Simulation summary

Within r²SCAN+rVV10, Fm-3m Ac(100) on P-4m2 Ga2AsP(001) [zincblende (100)], fit 3 is found to have a d$_{min}$ (film–substrate) of 3.12 Å and an interfacial dipole of -1.73 eV.
P63/mmc Sm(0001) on R-3c GaF3(0001) was studied in r²SCAN+rVV10, where its d$_{min}$ (film–substrate) equals 2.26 Å.
Fm-3m Co2MnSn(110) on I-42d CdSnP2(110) was studied in r²SCAN+rVV10, where its d$_{min}$ (film–substrate) equals 2.11 Å and its interfacial dipole equals 0.11 eV.
Within r²SCAN+rVV10, P63/mmc Ti2AlN(0001) on Pnnm RuP2(001) is found to have a d$_{min}$ (film–substrate) of 2.42 Å and an interfacial dipole of -0.14 eV.
Within r²SCAN+rVV10, HfO$_{2}$(010) [Pbca] on monoclinic Sr$_{2}$B$_{2}$O$_{5}$(101) is found to have a d$_{min}$ (film–substrate) of 1.50 Å.
I41/amd YSi2(103) on F-43m BP(110) was studied in r²SCAN+rVV10, where its d$_{min}$ (film–substrate) equals 1.97 Å and its interfacial dipole equals -1.23 eV.
orthorhombic SrSn(001) on cubic La$_{2}$O$_{3}$(110) was studied in r²SCAN+rVV10, where its d$_{min}$ (film–substrate) equals 2.37 Å and its interfacial dipole equals 1.63 eV.
P63/mmc Co(10-11) on Pnma YAlO3(110) was studied in r²SCAN+rVV10, where its d$_{min}$ (film–substrate) equals 1.91 Å and its interfacial dipole equals 1.07 eV.